Computed values

The N_S defect in ZnCdMg2S4 in I-42m was studied in r2SCAN with HSE06 band edges, where its transition level ε(2+/+) measured from the VBM equals 0.34 eV, its transition level ε(2+/+) measured down from the CBM equals 3.12 eV, its transition level ε(0/−) measured from the VBM equals 1.11 eV and its transition level ε(0/−) measured down from the CBM equals 2.35 eV.
Within HSE06 hybrid DFT, Y on Hf's site next to a vacancy of O in monoclinic HfO2 in P21/c is found to have a transition level ε(+/0) measured from the VBM of 3.88 eV, a transition level ε(+/0) measured down from the CBM of 1.81 eV, a transition level ε(0/−) measured from the VBM of 4.51 eV, a transition level ε(0/−) measured down from the CBM of 1.18 eV, a transition level ε(−/2−) measured from the VBM of 5.58 eV and a transition level ε(−/2−) measured down from the CBM of 0.11 eV.
Substitutional Dy on the Cu site in BaCuScTe$_{2}$Se in Cmcm, orthorhombic was studied in HSE06 hybrid DFT (remark: further charges may be stable; 4f levels left out), where its transition level ε(2+/+) measured from the VBM equals 0.94 eV, its transition level ε(2+/+) measured down from the CBM equals 0.07 eV, its transition level ε(+/0) measured from the VBM equals 1.00 eV and its transition level ε(+/0) measured down from the CBM equals 0.02 eV.
Within HSE06 hybrid DFT, the V_I defect in RbI3 in Pnma (site 4c at 0.34 0.25 0.35) (remark: From another starting structure this defect rearranged the whole cell, so a lower form exists, its energies are upper limits, and its levels may be wrong) is found to have a transition level ε(+/0) measured from the VBM of 1.20 eV, a transition level ε(+/0) measured down from the CBM of 1.38 eV, a transition level ε(0/−) measured from the VBM of 1.30 eV and a transition level ε(0/−) measured down from the CBM of 1.28 eV.
Ni on Si's site in 24R-SiC in R3m (site 3a at 0 0 0.71) was studied in r2SCAN with HSE06 band edges, where its transition level ε(2+/+) measured from the VBM equals 0.24 eV, its transition level ε(2+/+) measured down from the CBM equals 2.37 eV, its transition level ε(+/0) measured from the VBM equals 0.82 eV, its transition level ε(+/0) measured down from the CBM equals 1.79 eV, its transition level ε(0/−) measured from the VBM equals 1.44 eV and its transition level ε(0/−) measured down from the CBM equals 1.17 eV.
The V_Se defect in Ga2MgSe2S2 in R-3m was studied in DD-RSH-CAM (remark: further charges may be stable), where its transition level ε(2+/0) measured from the VBM equals 1.17 eV, its transition level ε(2+/0) measured down from the CBM equals 1.82 eV, its transition level ε(0/−) measured from the VBM equals 2.31 eV, its transition level ε(0/−) measured down from the CBM equals 0.68 eV, its transition level ε(−/2−) measured from the VBM equals 2.40 eV and its transition level ε(−/2−) measured down from the CBM equals 0.59 eV.
The (V_Al–Si_Al) defect complex in AlN was studied in HSE06 hybrid DFT, where its transition level ε(−/2−) measured from the VBM equals 2.42 eV and its transition level ε(−/2−) measured down from the CBM equals 3.18 eV.
The Ga_S defect in GaAuS2 in Cc (site 4a at 0.17 0.38 0.18) was studied in DD-RSH-CAM (remark: further charges may be stable), where its transition level ε(2+/+) measured from the VBM equals 0.21 eV, its transition level ε(2+/+) measured down from the CBM equals 2.39 eV, its transition level ε(+/0) measured from the VBM equals 1.07 eV, its transition level ε(+/0) measured down from the CBM equals 1.54 eV, its transition level ε(0/−) measured from the VBM equals 1.22 eV and its transition level ε(0/−) measured down from the CBM equals 1.38 eV.
Within DD-RSH-CAM, the V_As defect in Al3AgAs2Te2 in P-4m2 (remark: further charges may be stable) is found to have a transition level ε(+/−) measured from the VBM of 0.46 eV and a transition level ε(+/−) measured down from the CBM of 1.26 eV.
Si on Be's site in BeCdSi2P4 in I-4 was studied in r2SCAN with HSE06 band edges (remark: further charges may be stable), where its transition level ε(2+/+) measured from the VBM equals 1.22 eV, its transition level ε(2+/+) measured down from the CBM equals 0.84 eV, its transition level ε(+/0) measured from the VBM equals 1.68 eV and its transition level ε(+/0) measured down from the CBM equals 0.38 eV.
Within r2SCAN+rVV10 with HSE06 band edges, Ti vacancy in BaSrTiS4 in P21/m (remark: further charges may be stable) is found to have a transition level ε(2+/0) measured from the VBM of 1.56 eV, a transition level ε(2+/0) measured down from the CBM of 1.57 eV, a transition level ε(0/2−) measured from the VBM of 1.68 eV, a transition level ε(0/2−) measured down from the CBM of 1.45 eV, a transition level ε(2−/4−) measured from the VBM of 2.57 eV and a transition level ε(2−/4−) measured down from the CBM of 0.56 eV.
The Sr_i defect in Sr2TiO9P2 in Cc was studied in r2SCAN with HSE06 band edges (remark: further charges may be stable), where its transition level ε(2+/+) measured from the VBM equals 3.15 eV and its transition level ε(2+/+) measured down from the CBM equals 1.38 eV.
Within DD-RSH-CAM, the Vac_O defect in V2Nb2BaO11 in R-3m (site 9d at 0.5 0 0.5) (remark: further charges may be stable; By its imaginary polar vibration the perfect crystal would distort at 0 K, and these numbers are for the undistorted form) is found to have a transition level ε(2+/+) measured from the VBM of 4.96 eV, a transition level ε(2+/+) measured down from the CBM of 0.00 eV, a transition level ε(+/0) measured from the VBM of 4.96 eV and a transition level ε(+/0) measured down from the CBM of 0.00 eV.
Within r2SCAN with HSE06 band edges, the Pm_Cu defect in beta-Cu4BaS3 (site 8f at 0 0.09 0.52) (remark: further charges may be stable; The perfect crystal gains by a distortion that a defect or a carrier set off in another calculation, so it is probably unstable at 0 K, and these numbers are for the undistorted form; 4f levels left out) is found to have a transition level ε(2+/+) measured from the VBM of 0.84 eV, a transition level ε(2+/+) measured down from the CBM of 0.04 eV, a transition level ε(+/0) measured from the VBM of 0.87 eV and a transition level ε(+/0) measured down from the CBM of 0.01 eV.
The N_Se defect in MgCu2SiSe4 in Pmn21 (site 2a at 0 0.7 0.34) was studied in HSE06 hybrid DFT (remark: further charges may be stable), where its transition level ε(0/−) measured from the VBM equals 0.35 eV and its transition level ε(0/−) measured down from the CBM equals 1.82 eV.
The (V_Hf–F_O) defect complex in ZrHfO4 in Pc (an ordered alloy) was studied in r2SCAN meta-GGA (remark: the host may rearrange around F_O–v_Hf(0); F_O–v_Hf can rearrange into a lower defect), where its transition level ε(0/3−) measured from the VBM equals 0.88 eV.